We ran r2SCAN meta-GGA on UPTe in I4/mmm and found that its volume of the unit cell (Z = 4) is 293.2 Å³.
We ran PBE0 on LiEuPSe4 in Ama2 and found that its volume of the conventional unit cell (Z = 4) is 743.1 Å³.
When Na3Ba2Si2 in C2/m is calculated with r2SCAN meta-GGA, the volume of the unit cell is 514.5 Å³ and the number of atoms in the cell is 14.
We ran DFT (PBE) on B1 LaS and found that its unit cell volume is 203.5 Å³ and its number of formula units Z is 4.
When Pt2AgTe3 in P-3m1 is calculated with DFT (PBEsol), the volume of the conventional unit cell is 278.8 Å³ and the number of atoms in the cell is 12.
When WPt2 in I4/mmm is calculated with PET-MAD-S 1.6 (machine-learned potential), the unit cell volume (6 atoms) is 93.00 Å³.
We ran r2SCAN+SOC on Al2O3 in P63/mmc and found that its conventional cell volume (10 atoms) is 90.29 Å³.
When Na6PdSi2 in R-3m is calculated with r2SCAN meta-GGA, the unit cell volume (hexagonal axes) is 646.9 Å³ and the number of atoms in the cell is 27.
When Ga2Te5 in I4/m is calculated with WC, the unit cell volume (14 atoms) is 428.0 Å³ and the volume per atom is 30.57 Å³.
We ran optB88-vdW on Cs2ZnCl5 in P4/mmm and found that its unit cell volume is 251.5 Å³ and its number of atoms in the cell is 8.
We ran vdW-DF2 on La2PdCuZn4 in Amm2 and found that its volume of the unit cell (Z = 2) is 353.4 Å³.
We ran PET-OMAD-S (machine-learned potential) on Nb2O5 in I4/mmm and found that its volume of the conventional unit cell is 263.5 Å³, its number of atoms in the cell is 14 and its volume per atom is 18.82 Å³.